{"compound": "HfSnO4", "space_group": "No. 119", "method": "r²SCAN", "maximum Pockels coefficient r_max [pm/V]": 2.35, "(n³r)_max [pm/V]": 17.6, "max. EO figure of merit n³r/εr (εr parallel to the field) [pm/V]": 1.72}
{"compound": "Ga2SiSe", "space_group": "No. 122", "method": "r²SCAN", "maximum Pockels coefficient r_max [pm/V]": 3.79, "(n³r)_max [pm/V]": 139, "max. EO figure of merit n³r/εr (εr parallel to the field) [pm/V]": 9.70}
{"compound": "LaZn2PN4", "space_group": "I-42m", "method": "r²SCAN", "maximum Pockels coefficient r_max [pm/V]": 1.94, "(n³r)_max [pm/V]": 31.8, "max. EO figure of merit n³r/εr (εr parallel to the field) [pm/V]": 1.78}
{"compound": "CaAg2SnS4", "space_group": "No. 121", "method": "r²SCAN and r²SCAN+rVV10", "maximum Pockels coefficient r_max [pm/V]": 4.22, "(n³r)_max [pm/V]": 57.3, "max. EO figure of merit n³r/εr (εr parallel to the field) [pm/V]": 6.69}
{"compound": "Ag3PO4", "space_group": "No. 161", "method": "r²SCAN", "maximum Pockels coefficient r_max [pm/V]": 3.92, "(n³r)_max [pm/V]": 33.4, "max. EO figure of merit n³r/εr (εr parallel to the field) [pm/V]": 1.97}
{"compound": "AgZn3GaS5", "space_group": "P1", "method": "r²SCAN", "maximum Pockels coefficient r_max [pm/V]": 2.52, "(n³r)_max [pm/V]": 35.0, "max. EO figure of merit n³r/εr (εr parallel to the field) [pm/V]": 3.95}
{"compound": "C6H4MoN6O8Zn2", "space_group": "No. 121", "method": "r²SCAN and r²SCAN+rVV10", "maximum Pockels coefficient r_max [pm/V]": 0.55, "(n³r)_max [pm/V]": 1.96, "max. EO figure of merit n³r/εr (εr parallel to the field) [pm/V]": 0.56}
{"compound": "CuAlTeSe", "space_group": "No. 9", "method": "r²SCAN", "maximum Pockels coefficient r_max [pm/V]": 2.77, "(n³r)_max [pm/V]": 60.5, "max. EO figure of merit n³r/εr (εr parallel to the field) [pm/V]": 6.17}
{"compound": "Zn2MoO4(TeO3)", "space_group": "No. 4", "method": "r²SCAN", "maximum Pockels coefficient r_max [pm/V]": 3.90, "(n³r)_max [pm/V]": 31.2, "max. EO figure of merit n³r/εr (εr parallel to the field) [pm/V]": 3.15}
{"compound": "Cu3VTe2S2", "space_group": "No. 35", "method": "r²SCAN", "maximum Pockels coefficient r_max [pm/V]": 1.45, "(n³r)_max [pm/V]": 36.4, "max. EO figure of merit n³r/εr (εr parallel to the field) [pm/V]": 3.84}
{"compound": "Al2TiO5", "space_group": "Cmc21", "method": "r²SCAN", "maximum Pockels coefficient r_max [pm/V]": 3.21, "(n³r)_max [pm/V]": 23.6, "max. EO figure of merit n³r/εr (εr parallel to the field) [pm/V]": 1.80}
{"compound": "Nb2O2(Se2O5)(SeO3)2", "space_group": "No. 7", "method": "r²SCAN", "maximum Pockels coefficient r_max [pm/V]": 2.32, "(n³r)_max [pm/V]": 18.9, "max. EO figure of merit n³r/εr (εr parallel to the field) [pm/V]": 1.43}